1. Sc7In3N2 in Cmmm: DFT-HSE06 phonon MFP at 50% of cumulative κL at room temperature from the HSE06 Boltzmann transport equation 49.8 nm, relative weight of the four-phonon channel in the scattering of phonons that carry heat, from HSE06-based Boltzmann transport at room temperature 4.3 %